When ScGa2AlN4 (space group P-4m2, tetragonal) is calculated with PBEsol on HSE06 bands + spin-orbit coupling, the hole mobility at 300 K (in the basal plane) is 82.86 cm²/(V s), the hole mobility at 300 K (along c) is 82.79 cm²/(V s), the hole mobility at 300 K (in the strained plane, on average) is 82.82 cm²/(V s) and the hole mobility at 300 K (normal to the strained plane) is 82.86 cm²/(V s).